First-principles data

SnO2 (space group Pbca) by GGA-PBEsol → volume of the unit cell (Z = 8) 305.5 Å³
TiSi2O6 (space group C2) by rigid-ion Morse (force field) → volume of the unit cell (18 atoms) 258.4 Å³
TaSiC2 (space group P3m1) by PET-OMAD-S (machine-learned potential) → volume of the conventional unit cell 146.2 Å³, number of atoms in the cell 12
Sc3Pt (space group Cmcm) by PET-OMat-S (machine-learned potential) → unit-cell volume (16 atoms) 349.9 Å³
potassium chromate (K2CrO4) (space group Pnma) by r²SCAN → unit cell volume (Z = 4) 462.6 Å³, volume per atom 16.52 Å³
RbLaTl2I6 (space group R3) by GGA-PBEsol → unit-cell volume (hexagonal axes, Z = 3) 1438 Å³
WMo3S4Se2Te2 (space group P3m1) by rVV10 → cell volume V 252.4 Å³, number of atoms in the cell 12
NdOI (space group P4/nmm) by r2SCAN+D3(BJ) → unit cell volume 150.0 Å³, number of atoms in the cell 6
Mo2Sn3Pb (space group Fmm2) by r²SCAN → volume of the conventional unit cell (Z = 4) 510.3 Å³
Mg3SSe2 (space group Immm) by DFT-LDA → cell volume (12 atoms) 224.0 Å³
iron (Fe) (space group Fm-3m) by EAM (force field) → volume of the unit cell 48.93 Å³, number of atoms in the cell 4, volume per atom 12.23 Å³
In2AlN3 (space group Imm2) by GGA-PBE → volume of the unit cell 169.9 Å³, number of formula units Z 2
CsPrMgCd2S5 (space group P3m1) by r²SCAN → cell volume (Z = 1) 273.2 Å³, volume per atom 27.32 Å³
Sr3SeTe2 (space group C2/m) by GGA-PBEsol → cell volume V (Z = 2) 406.2 Å³
Ta7Fe4Si2C7 (space group I4/mmm) by r²SCAN → unit cell volume 456.0 Å³, number of atoms in the cell 40
La2PtGe2 (space group I41/amd) by GGA-PBEsol → volume of the unit cell 959.6 Å³, number of formula units Z 8
PrC12Br2 (space group Cmme) by r2SCAN+rVV10 → unit-cell volume 853.8 Å³, number of formula units Z 4
Y2Mn3Co14 (space group R-3m) by r²SCAN → cell volume (hexagonal axes, 57 atoms) 747.3 Å³, volume per atom 13.11 Å³
Cd6Zn4Se2Te5S3 (space group Pm) by Stillinger-Weber (force field) → volume of the conventional unit cell 549.3 Å³, number of atoms in the cell 20, volume per atom 27.47 Å³
Ag2HgGeO2Te2 (space group C2) by MACE-MPA-0 (machine-learned potential) → unit cell volume (Z = 2) 365.3 Å³
EuIn16Ga18GeAs36 (space group Pm) by r2SCAN+rVV10 → unit cell volume 1824 Å³, number of formula units Z 1
Ba2TlNbO6 (space group I4/m) by HSE → unit cell volume 295.6 Å³, number of formula units Z 2
Cs2SiAs2 (space group Ibam) by GGA-PBE → unit cell volume (Z = 4) 746.0 Å³, volume per atom 37.30 Å³
Ti6PtAl2 (space group P-62m) by GGA-PBEsol → conventional cell volume 147.8 Å³, number of atoms in the cell 9
CaCdO2 (space group P4/mmm) by HSE12 → unit cell volume (Z = 1) 53.54 Å³, volume per atom 13.39 Å³
W2Be2SiC4 (space group P3m1) by HSE → conventional cell volume (9 atoms) 81.27 Å³, volume per atom 9.030 Å³
CdSiPAs (space group Cc) by GGA-PBEsol → unit-cell volume 356.9 Å³, number of formula units Z 4
barium copper sulfur fluoride (BaCuSF) (space group P4/nmm) by r2SCANh → unit-cell volume (Z = 2) 151.9 Å³
Mg2MnO4 (space group P4122) by r2SCAN+U → volume of the unit cell (Z = 4) 287.0 Å³
La3Pt4Zn2Cd2 (space group Imm2) by r²SCAN → unit cell volume (Z = 2) 481.0 Å³
NbVMo2F12 (space group I4/mmm) by PET-OMat-S (machine-learned potential) (remark: not the ground state) → conventional cell volume 577.1 Å³, number of atoms in the cell 32
IrRh2Pt12 (space group I4/m) by SevenNet-0 (machine-learned potential) → cell volume V (30 atoms) 464.7 Å³, volume per atom 15.49 Å³